Computed values

Fe10O11 (P-1); r²SCAN+U; rms displacement at 298 K (Fe, a) 0.073 Å; rms displacement at 298 K (Fe, b) 0.072 Å; rms displacement at 298 K (Fe, c) 0.075 Å; rms displacement at 298 K (O, a) 0.077 Å; rms displacement at 298 K (O, b) 0.076 Å; rms displacement at 298 K (O, c) 0.078 Å
Mg2B (C2/m), (100) surface, 10.8 Å film; PBEsol; work function 3.5 eV
GaSnO(BO3) (Pnma); r2SCAN; field gradient Vzz (Ga) -7.55 ×10²¹ V/m²; field gradient's asymmetry (Ga) 0.40; quadrupole coupling size (Ga) 31.2 MHz; highest NQR line (Ga) 16.0 MHz; field gradient Vzz (Sn) -18.8 ×10²¹ V/m²; field gradient's asymmetry (Sn) 0.07
Mg2ZrPd (Cmcm); r2SCAN; states at the Fermi level per eV per atom of its element (Zr 4d) 1.38; states at the Fermi level per eV per atom of its element (Pd 4d) 0.12
Ag3BO3 (R-3c), N on O's site; HSE06; transition level below conduction band (+1/0) 2.19 eV; transition level above valence band (0/-1) 1.42 eV; transition level below conduction band (0/-1) 0.79 eV
MnO(SO4) (P-1); r²SCAN+U shifted to the HSE06 gap; computed onset above band gap 0.02 eV; onset of direct absorption at 10 per μm 0.89 eV; direct absorption at 589 nm 2.5 per μm; efficiency of an ideal solar cell 0.5 μm thick by direct absorption 27.8 %
EuSc3(BO3)4 (C2/c); r2SCAN; electrons per atom (filled shells, B 2p) 1.0; band centre from the valence band top (filled shells, B 2p) -4.40 eV; electrons per atom (filled shells, O 2p) 4.9; band centre from the valence band top (filled shells, O 2p) -2.70 eV
Sn3O4 (P42/mbc); r2SCAN; electron Frohlich coupling 1.11; electron polaron binding 61 meV; electron polaron mass 0.41 m_e; hole Frohlich coupling 2.28; hole polaron binding 128 meV
NbPdPt6 (Fmmm); r2SCAN; volume 15 Å³ per atom
Ba2LaInSe4 (P2/m); r²SCAN+rVV10; bulk modulus 42 GPa
Na3PaS4 (P2/c); r2SCAN; distance to the next valence band 0.00 eV
BaGa2Te4 (Cccm), on the lattice of SrGa2Te4; PET-OMat-S (machine-learned potential); lowest optical phonon at the zone centre (negative if imaginary) 23.22 cm⁻¹
3C-silicon carbide, migration of the platinum interstitial, neutral charge state; HSE06; migration barrier (in all three dimensions) 2.30 eV
PbSb2O6-type calcium metaantimonate, La_Ca defect, in the growth that favours it most; r²SCAN with HSE06 band edges (remark: further charges may be stable); formation energy with Fermi level at valence band top (charge +1) -3.48 eV
Li3MnFe2(BO3)3 (P1); r²SCAN+U; energy above hull 5 meV/atom; density 3.40 g/cm³
NaTl2NpTe4 (P2/m); r²SCAN+rVV10; net magnetic moment 0.0 μB per atom
Co2Pt7 (P-31m); MACE-MPA-0 (machine-learned potential); volume 15 Å³ per atom
V4O3F9 (P1); r²SCAN+U; mean Bader charge (V) 2.27 e; mean Bader charge (O) -0.89 e; mean Bader charge (F) -0.71 e
BaSnSb (P4/nmm); r²SCAN+rVV10; formation energy -0.7 eV per atom
Rb3SbSe3 (P213); r²SCAN+rVV10 shifted to the HSE06 gap; refractive index at long wavelengths 2.09; electronic permittivity 4.38; refractive index at 589 nm 2.24; Abbe number 8.8; onset of direct absorption at 1 per μm 3.17 eV; computed onset above band gap 0.03 eV
La13Ga2 (P-1); r2SCAN; energy above hull 44 meV/atom; cohesive energy 3.94 eV/atom; density 6.19 g/cm³
RbSr2NpO6 (P2_1/c); r2SCAN; electrons per atom (filled shells, Rb 4p) 6.0; band centre from the valence band top (filled shells, Rb 4p) -9.41 eV; electrons per atom (filled shells, Np 6d) 1.8; band centre from the valence band top (filled shells, Np 6d) -2.97 eV; electrons per atom (filled shells, Np 5f) 3.5; band centre from the valence band top (filled shells, Np 5f) -1.83 eV
CaPdGa3 (I4mm); r2SCAN; width of hyperbolic range 0.00 eV; mean interband ε2 from 800 to 2500 nm 31
anti-K2NiF4-type Sr4P2O; r²SCAN+rVV10; field gradient Vzz (P) -2.63 ×10²¹ V/m²; field gradient's asymmetry (P) 0.00; field gradient Vzz (O) 4.76 ×10²¹ V/m²; field gradient's asymmetry (O) 0.00; quadrupole coupling size (O) 2.95 MHz; highest NQR line (O) 0.884 MHz